Calculated properties

Task: estimate the DFT (PBEsol) result for Nb3Rh [Fm-3m, No. 225].
Answer: lowest q = 0 optical phonon frequency ν_opt (minus sign if imaginary) 170.9 cm^-1

Q: What does DFT (r2SCAN) give for BaCuAs2 [Fmm2, No. 42]?
A: The reflectivity at 450 nm is 33 %, the reflectivity at 550 nm is 33 %, the reflectivity at 633 nm is 38 % and the reflectivity at 650 nm is 38 %.

Q: What does DFT (r2SCAN) give for Ca8Cu2Al [C2/m]?
A: The unscreened free-electron (Drude) plasma energy is 2.38 eV, the smallest principal value of unscreened ħω_p is 2.17 eV, the lowest-energy plasmon is 9.56 eV, the plasmonic quality factor −ε1/ε2 at 633 nm is 0.88, the solar absorptivity of the opaque material is 33 % and the fraction of daylight transmitted by a 10-nm-thick film is 45 %.

Task: estimate the MACE-MPA-0 (machine-learned potential) result for SrCaCdAsSb [Cmc21, No. 36] (+1% uniaxial strain parallel to [100]).
Answer: lowest q = 0 optical phonon frequency ν_opt (minus sign if imaginary) 43.70 cm^-1

Task: estimate the r²SCAN+rVV10 result for amorphous Al2O3-ZrO2 (42.5 mol% ZrO2, balance Al2O3) (remark: a learned potential made the glass).
Answer: harmonic lattice specific heat CV at 500 K 0.793 J/(g K) and harmonic lattice specific heat CV at 600 K 0.831 J/(g K)

Q: What does DFT (r2SCAN) give for CaAu2Al [R-3m, No. 166]?
A: The L* value is 84, the CIE a* is -3, the CIELAB b* (+ yellow, − blue) is 17 and the chroma (C*ab) is 18.

Q: What does Boltzmann equation in r²SCAN+rVV10 give for YBi3Te6 [R-3m, No. 166] (temperature: 300)?
A: The directionally averaged lattice thermal conductivity κL at 300 K from the r2SCAN phonon BTE is 1.52 W/(m·K), the lowest directional κL at 300 K (r2SCAN, phonon BTE) is 0.66 W/(m·K), the ratio of κL in the most conductive direction to that in the least conductive at 300 K (Boltzmann transport, r²SCAN) is 2.95, the mean phonon Γ/ω at 300 K (r2SCAN BTE) is 1.83 % and the ratio of coherence conductivity κc to total lattice thermal conductivity κL at 300 K (BTE with the r2SCAN functional) is 8.55 %.

Q: What does rev-vdW-DF2 give for Ni3Zn3Al [R-3m, No. 166]?
A: The average volume per atom is 13.2 Å³/atom.